Simulation summary

Calculations on zirconium titanate (ZrTiO$_{4}$) (Pca2$_{1}$, no. 29) with LDA yield a largest e$_{33}$ over all crystal orientations of 0.58 C/m2, a largest d$_{33}$ over all crystal orientations of 3.1 pC/N, a maximum longitudinal piezoelectric voltage coefficient of 13.2 mV m/N, a highest piezoelectric charge constant in shear of 8.1 pC/N, a d$_{h}$ of 2.2 pC/N and a maximum thickness-mode coupling k_t² for longitudinal bulk acoustic waves of 0.5 %.

With PBEsol, we obtain for potassium tin trichloride (KSnCl$_{3}$) (R3c, no. 161) a largest e$_{33}$ over all crystal orientations of 1.25 C/m2, a d$_{h}$ of 47.3 pC/N, a maximum thickness-mode coupling k_t² for longitudinal bulk acoustic waves of 37.7 %, a max. thickness-shear k² of 53.1 %, a maximum effective transverse piezoelectric coefficient e$_{31}$,f of 1.03 C/m2 and a maximum energy harvesting figure of merit e$_{31}$,f²/ε of 4.7 GPa.